Calculated properties

With r²SCAN, we obtain for the osmium silicide OsSi2 in C2/m, No. 12 an orbital-resolved DOS at EF for Os 5d (eV⁻¹ per Os atom) of 0.12 and an orbital-resolved DOS at EF for Si 3p (eV⁻¹ per Si atom) of 0.056.

With r²SCAN+rVV10, we obtain for Ag1 Ge3 Te4 in Imm2, No. 44 an absorption cross section per unit volume of a small sphere in water from 400 to 700 nm of 9.0 μm²/μm³ and an absorption cross section per unit volume of a small sphere in water from 700 to 1350 nm of 2.7 μm²/μm³.

With r²SCAN, we obtain for intermetallic PtCu3Au in C2/c, No. 15 an unscreened Drude plasma energy of 6.35 eV, a lowest principal unscreened plasma frequency of 6.15 eV, a plasmonic figure of merit −ε′/ε″ at 633 nm of 0.53, a solar absorptance of an opaque sample of 32 %, a visible transmittance T_vis at a film thickness of 10 nm of 27 % and a hyperbolic bandwidth of 0.00 eV.

With derived from diffusion Monte Carlo on cohesion (with LDA's fixed nodes) and from the RPA on formation and cohesion (on r²SCAN's orbitals), we obtain for the beryllium aluminum sulfide BeAl2S4 in I-42m, No. 121 a RPA underestimation of the cohesive energy of 0.19 eV/atom.

With HSE06 with spin–orbit coupling, we obtain for electrons in the conduction band of B1 F4 In1 in Pmn2_1, No. 31 a Seebeck coefficient at 300 K and a carrier concentration of 1e+18 cm⁻³ of -568 μV K⁻¹, a Seebeck coefficient at 300 K and a carrier concentration of 1e+19 cm⁻³ of -373 μV K⁻¹, a Seebeck coefficient at 300 K and a carrier concentration of 1e+20 cm⁻³ of -195 μV K⁻¹ and a Seebeck coefficient at 300 K and a carrier concentration of 1e+21 cm⁻³ of -64 μV K⁻¹.

With r²SCAN+rVV10, we obtain for O6 Rh1 Sb1 Te1 in P-1, No. 2 a density of 6.89 g/cm³, an energy above the lowest-energy combination of other phases of 33 meV/atom and an atomization energy per atom of 4.39 eV/atom.

Calculations on the copper gallium oxide Cu3GaO6 in C2/m, No. 12 with r²SCAN yield a net magnetization of 0.0 μB per atom.

Calculations on Ba2Ag2NpS5 in C2/m (at 300 K) with r²SCAN+rVV10 yield a 50% thermal conductivity accumulation frequency at 100 nm grain size of 41 1/cm and a 90% thermal conductivity accumulation frequency at 100 nm grain size of 95 1/cm.